DFT results

La2ScPt2 (space group P4/mbm, #127); r²SCAN; E_f: -1.0 eV per atom
Cu3Au12Zn (space group P4/mmm); r²SCAN; E_f: 0.0 eV per atom
GaAl6Sb7 (space group I-4m2, #119); r²SCAN; E_f: -0.3 eV per atom
tetrahydroxydiborane (H4B2O4) (space group P2_1/c, #14); r²SCAN+D3; E_f: -1.4 eV per atom; vs expt.: H4B2O4 (phase not stated): formation enthalpy -335.6 kcal/mol (single crystal, 298 K, reaction calorimetry)
spinel zinc manganese oxide; r²SCANh; E_f: -2.0 eV per atom; vs expt.: formation enthalpy -1337 kJ/mol (hetaerolite, 298.15 K)
Cs12NbIn6As9 (space group P-1, #2); r²SCAN+rVV10; E_f: -0.6 eV per atom
C3H5N7O5 (space group P2_1, #4); r²SCAN+rVV10; E_f: -0.2 eV per atom
Y2O (space group P6_3mc, #186); optB86b-vdW (remark: doubtful: it includes the strain energy of another functional's geometry); E_f: -2.0 eV per atom